| Crystal | Symmetry | Functional | Result |
|---|---|---|---|
| LaAcNi2Sb2 | P-3m1, no. 164 | r2SCAN meta-GGA | electric field gradient (EFG) Vzz at lanthanum nuclei -2.09 ×10²¹ V/m²; asymmetry parameter of the electric field gradient at La 0.00; abs(CQ) for La 10.4 MHz; highest ν_NQR(La) 2.23 MHz; electric field gradient (EFG) Vzz at actinium nuclei -10.7 ×10²¹ V/m²; asymmetry parameter of the electric field gradient at Ac 0.00 |
| Tl3LaSb2Se6 | C2/m, no. 12 | r2SCAN+rVV10 | electric field gradient (EFG) Vzz at lanthanum nuclei 5.01 ×10²¹ V/m²; asymmetry parameter of the electric field gradient at La 0.40; abs(CQ) for La 24.9 MHz; highest ν_NQR(La) 5.26 MHz; electric field gradient (EFG) Vzz at antimony nuclei -2.07 ×10²¹ V/m²; asymmetry parameter of the electric field gradient at Sb 0.34 |
| Sc6Ir7Ga16 | Fm-3m, no. 225 | r2SCAN meta-GGA | electric field gradient (EFG) Vzz at scandium nuclei 3.61 ×10²¹ V/m²; asymmetry parameter of the electric field gradient at Sc 0.00; abs(CQ) for Sc 19.2 MHz; highest ν_NQR(Sc) 4.12 MHz |
| La3MgAg2 | P4/mmm, no. 123 | r2SCAN meta-GGA | electric field gradient (EFG) Vzz at magnesium nuclei 0.34 ×10²¹ V/m²; asymmetry parameter of the electric field gradient at Mg 0.00; abs(CQ) for Mg 1.65 MHz; highest ν_NQR(Mg) 0.495 MHz; electric field gradient (EFG) Vzz at silver nuclei -1.46 ×10²¹ V/m²; asymmetry parameter of the electric field gradient at Ag 0.00 |
| Ta2NbBe9 | R-3m, no. 166 | r2SCAN meta-GGA | electric field gradient (EFG) Vzz at tantalum nuclei 9.46 ×10²¹ V/m²; asymmetry parameter of the electric field gradient at Ta 0.00; abs(CQ) for Ta 725 MHz; highest ν_NQR(Ta) 155 MHz; electric field gradient (EFG) Vzz at niobium nuclei -4.71 ×10²¹ V/m²; asymmetry parameter of the electric field gradient at Nb 0.00 |
| Ca2GaSn | P21/m, no. 11 | r2SCAN meta-GGA | electric field gradient (EFG) Vzz at gallium nuclei 1.77 ×10²¹ V/m²; asymmetry parameter of the electric field gradient at Ga 0.65; abs(CQ) for Ga 7.33 MHz; highest ν_NQR(Ga) 3.91 MHz; electric field gradient (EFG) Vzz at tin nuclei 4.61 ×10²¹ V/m²; asymmetry parameter of the electric field gradient at Sn 0.08 |
| RbInHfCl6 | P-31c, no. 163 | r2SCAN+rVV10 | electric field gradient (EFG) Vzz at rubidium nuclei 2.42 ×10²¹ V/m²; asymmetry parameter of the electric field gradient at Rb 0.00; abs(CQ) for Rb 7.81 MHz; highest ν_NQR(Rb) 3.90 MHz; electric field gradient (EFG) Vzz at indium nuclei 2.93 ×10²¹ V/m²; asymmetry parameter of the electric field gradient at In 0.00 |
| La2Pt3InAl4 | P-4m2, no. 115 | r2SCAN meta-GGA | electric field gradient (EFG) Vzz at lanthanum nuclei 7.53 ×10²¹ V/m²; asymmetry parameter of the electric field gradient at La 0.36; abs(CQ) for La 37.5 MHz; highest ν_NQR(La) 7.93 MHz; electric field gradient (EFG) Vzz at indium nuclei -12.5 ×10²¹ V/m²; asymmetry parameter of the electric field gradient at In 0.00 |